Boltzmann equation in PET-MAD, on a structure that the potential relaxed and DFT didn't gives orthorhombic TaMgBaN<sub>3</sub> [Cmcm, #63] (temperature: 300) an average lattice thermal conductivity at 300 K from the Boltzmann transport equation with a machine-learned potential of 11.98 W/m·K, a phonon thermal conductivity in the direction of highest conductivity at 300 K from Boltzmann transport calculations with an ML potential of 15.22 W/m·K, a κ<sub>L</sub> along the lowest-κ direction at 300 K (MLIP, BTE) of 9.70 W/m·K, an anisotropy factor κ<sub>lat</sub>(max)/κ<sub>lat</sub>(min) at T = 300 K from the BTE with MLIP force constants of 1.57, an isotopically pure mean κ<sub>L</sub> at 300 K (MLIP, BTE) of 12.08 W/m·K and an average fractional linewidth Γ/ω at T = 300 K from the phonon BTE with an ML potential of 1.36 %.

Boltzmann equation in PET-MAD, on a structure that the potential relaxed and DFT didn't predicts that monoclinic Mo<sub>2</sub>Al<sub>2</sub>BiLuO<sub>12</sub> [Pc, #7] (temperature: 300) has an average lattice thermal conductivity at 300 K from the Boltzmann transport equation with a machine-learned potential of 2.94 W/m·K, an isotopically pure mean κ<sub>L</sub> at 300 K (MLIP, BTE) of 2.95 W/m·K, an average fractional linewidth Γ/ω at T = 300 K from the phonon BTE with an ML potential of 2.29 %, a fractional contribution of the wave-like channel to κ<sub>ph</sub> at T = 300 K from the BTE using a machine-learning potential (MLP) of 22.45 %, a fraction of the scattering of heat-carrying phonons arising from four-phonon (4ph) processes at 300 K in a Boltzmann transport calculation with a machine learning interatomic potential (MLIP) of 5.3 % and a Λ<sub>50</sub> at 300 K (phonon BTE, MLIP) of 28.3 nm.

Boltzmann equation in PET-MAD, on a structure that the potential relaxed and DFT didn't gives orthorhombic SnPtCdCuO<sub>6</sub> [Pmma, #51] (temperature: 300) an average lattice thermal conductivity at 300 K from the Boltzmann transport equation with a machine-learned potential of 13.65 W/m·K, a phonon thermal conductivity in the direction of highest conductivity at 300 K from Boltzmann transport calculations with an ML potential of 20.69 W/m·K, a κ<sub>L</sub> along the lowest-κ direction at 300 K (MLIP, BTE) of 8.16 W/m·K, an anisotropy factor κ<sub>lat</sub>(max)/κ<sub>lat</sub>(min) at T = 300 K from the BTE with MLIP force constants of 2.53, an isotopically pure mean κ<sub>L</sub> at 300 K (MLIP, BTE) of 13.95 W/m·K and an average fractional linewidth Γ/ω at T = 300 K from the phonon BTE with an ML potential of 1.27 %.

Boltzmann equation in PET-MAD, on a structure that the potential relaxed and DFT didn't predicts that tetragonal SnMgAg<sub>2</sub>Se<sub>4</sub> [I-4, #82] (temperature: 300) has an average lattice thermal conductivity at 300 K from the Boltzmann transport equation with a machine-learned potential of 0.56 W/m·K, a phonon thermal conductivity in the direction of highest conductivity at 300 K from Boltzmann transport calculations with an ML potential of 0.60 W/m·K, a κ<sub>L</sub> along the lowest-κ direction at 300 K (MLIP, BTE) of 0.49 W/m·K, an anisotropy factor κ<sub>lat</sub>(max)/κ<sub>lat</sub>(min) at T = 300 K from the BTE with MLIP force constants of 1.23, an isotopically pure mean κ<sub>L</sub> at 300 K (MLIP, BTE) of 0.57 W/m·K and an average fractional linewidth Γ/ω at T = 300 K from the phonon BTE with an ML potential of 7.18 %.